Computed values

H1 Li2 Pd2 (space group No. 123); PBEsol; ρ: 6.69 g/cm³; energy above the convex hull of competing phases: 14 meV atom⁻¹; density of states at the Fermi level: 0.29 per eV per atom
Cu2 Li1 P3 S3 Si3 (space group No. 157); r2SCAN; formation energy from the elements: -0.54 eV atom⁻¹
Al3 Dy2 Si2 (space group No. 12); r2SCAN; bulk modulus B_0: 94 GPa
BaMg5Si3 (space group Cmcm), at 300 K; r2SCAN; lattice thermal conductivity (k_L): 1.7 W m-1 K-1; isotopically pure κ_ph: 1.7 W m-1 K-1; polycrystalline lattice thermal conductivity (100 nm grain size): 1.5 W m-1 K-1; lattice contribution to the thermal diffusivity: 1.1 mm²/s; ρc_v: 1.63 MJ/(m³ K); heat-capacity-weighted anharmonic linewidth-to-frequency ratio in percent: 3.2
Cd2 Cs1 (space group No. 74); r2SCAN; formation energy from the elements: -0.03 eV atom⁻¹
Al2 Li3 (space group No. 166); MS2; formation energy from the elements: -0.21 eV atom⁻¹
N6 O2 S1 (space group No. 15); r²SCAN+rVV10; formation energy from the elements: 0.17 eV atom⁻¹
Au2 Ta1 V2 (space group No. 139); r2SCAN; absolute value of the spin moment μ_S at the V site (SOC included): 1.79 μB
Co4 Fe1 Ni4 (space group No. 139); r²SCAN with spin–orbit coupling; orbital moment μ_L of Co for spins parallel to the c axis: 0.076 μB; orbital moment μ_L of Ni for spins parallel to the c axis: 0.043 μB; local orbital moment on Co for spin quantisation along the a axis: 0.071 μB; local orbital moment on Ni for spin quantisation along the a axis: 0.041 μB
Bi4 Ga2 In3 (space group No. 12); r²SCAN+rVV10; electronic density of states at the Fermi level N(E_F): 0.43 per eV per atom
C6H16In2N2Se5 (space group No. 15); r²SCAN+rVV10; m_e*[001]: 0.33 m_e; conduction-band effective mass along the bc-plane normal: 33 m_e; b-axis electron effective mass: 36 m_e
Ga1 In2 Sc3 (space group No. 123); r2SCAN; average Bader volume of Sc: 13.3 Å3; average Bader volume of In: 30.0 Å3; average Bader volume of Ga: 26.2 Å3
Cs2KAlP2 (space group Ibam); r²SCAN+rVV10; atomic volume: 31.4 Å^3/atom
ordered Hf0.5Zr0.5VAs (space group No. 107); r2SCAN; absolute value of the spin moment μ_S at the V site (SOC included): 1.05 μB
ordered BCl1.5I1.5 (space group No. 174), at 0.5 GPa; HSE06+D3; calculated minimum direct band gap: 3.863 eV
P-4m2 CdZnTe2(001) [zincblende (100)] on Pn-3m Cu2O(110); r²SCAN+rVV10; minimum distance across the interface d_min: 1.94 Å
Mg1 Nb1 Zn6 (space group No. 123); r2SCAN; nearest-neighbour Nb–Zn distance: 2.76 Å; shortest Zn–Zn bond length: 2.76 Å; nearest-neighbour Mg–Zn distance: 2.79 Å
Ag2 O7 Pu2 (space group No. 12); r²SCAN+U; occupation n_4d per Ag atom: 9.8; mean energy of the filled silver 4d states measured from the valence band edge: -1.53 eV; occupation n_6d per Pu atom: 1.5; mean energy of the filled plutonium 6d states measured from the valence band edge: -4.21 eV; occupation n_5f per Pu atom: 4.8; mean energy of the filled plutonium 5f states measured from the valence band edge: -1.87 eV
ordered Na0.5Li0.5CdI3 (space group No. 8); PET-MAD-S 1.6 (machine-learned potential) (remark: without LO-TO splitting); highest phonon wavenumber at q = 0 (without LO–TO splitting): 195 cm^-1
F6 Hf1 Pd1 (space group No. 163); r2SCAN; antiferromagnetic transition temperature: 15 K; mean-field transition temperature T_MF: 19 K; Curie-Weiss temperature θ_CW: -20 K; spin wave (SW) bandwidth W_SW: 5.3 meV; maximum magnon velocity: 3.8 km/s; slowest magnon speed: 3.1 km/s
I-42d ZnSiAs2(100) on R-3m CaCN2(01-12); r²SCAN+rVV10 with HSE06 band edges; valence band offset (film relative to the substrate): 1.62 eV; conduction band offset (film relative to the substrate): -1.54 eV
Cs2KI3 (space group P-3m1); PET-MAD-S 1.6 (machine-learned potential); isotropic shear modulus μ (Hill approximation): 5.50 GPa; VRH-averaged elastic modulus E: 13.84 GPa; elastic stiffness c11: 15.72 GPa; elastic stiffness c12: 4.32 GPa; elastic stiffness c13: 7.67 GPa; elastic stiffness c33: 15.22 GPa
alpha-molybdenum disilicide; PET-OMAD, Reuss's bound at 300 K, on a structure that the potential relaxed and DFT didn't; bulk modulus B_0: 193 GPa; vs experimental value: bulk modulus = 210 GPa
Ba2YWO6 (space group P42/m); r²SCAN+U; V_zz at the Y nucleus: 5.41 ×10²¹ V/m²; η of the EFG at Y: 0.50